DFT results

formula  space group  case  theory  result
I4/mmm XeF2(101)/F-43m TiPtGe(110) stack  -  -  r2SCAN+rVV10  work of separation 3.81 J/m^2; minimum atom–atom distance between film and substrate 1.80 Å; dipole potential step across the interface 3.15 eV
SrCaTi2N4  P4mm, No. 99  -  r2SCAN+D3(BJ)-ATM  orientationally averaged effective hole mass (harmonic average) 0.441 m_0
NaAg3O2  Ibam  (110) surface  r2SCAN  specific surface energy 0.6 J/m^2
Ca2Au3ZnGa4  P-4m2  -  r2SCAN  resistivity × MFP, worst axis 15.9 ×10⁻¹⁶ Ω m²